Calculated properties

Within r2SCAN+rVV10, Rb2 S3 [Cmc2_1] is found to have an electron effective mass m* of 0.63 m0.
Within r2SCAN+rVV10, C10H15NO2 [P-1] is found to have an electron effective mass m* of 22.00 m0.
H6 Hf1 Na2 O6 [R-3] was studied in r2SCAN+rVV10, where its electron effective mass m* equals 0.49 m0.
Within r2SCAN+U, Ce1 K3 O6 Sb2 [P-3m1] is found to have an electron effective mass m* of 1.10 m0.
Within DFT-PBEsol, Al1 Bi1 Ga1 P1 [Cc] is found to have an electron effective mass m* of 0.04 m0.
Within r2SCAN+rVV10+SOC, Pb3ZnSTe2Se [Pm] is found to have an electron effective mass m* of 0.18 m0.
Within DFT (LDA), Al2 N1 P1 [Cm] is found to have an electron effective mass m* of 0.30 m0.
Mg3 S2 Se3 Te1 Zn3 [Cm] was studied in DFT-r2SCAN, where its electron effective mass m* equals 0.19 m0.
Within DFT-r2SCAN, F4 Rb1 Sb1 [C2] is found to have an electron effective mass m* of 1.41 m0.
Cu1 F6 Pd1 Sr1 [P312] was studied in DFT-r2SCAN, where its electron effective mass m* equals 40.00 m0.
Within DFT-r2SCAN, Ho5Tc2O12 [C2/m] is found to have an electron effective mass m* of 20.00 m0.
Within r2SCAN+rVV10, Cs1 I4 Rb1 Sn1 [I4mm] is found to have an electron effective mass m* of 0.21 m0.
Within r2SCAN+U, sillenite Bi25FeO40 [P23] is found to have an electron effective mass m* of 23.00 m0.
Within DFT-r2SCAN, CaB9N [R-3m] is found to have an electron effective mass m* of 0.59 m0.
Within r2SCAN+rVV10, C6H8N2O6 [C2/c] is found to have an electron effective mass m* of 5.30 m0.
C15H11NS [Cmc2_1] was studied in r2SCAN+rVV10, where its electron effective mass m* equals 2.70 m0.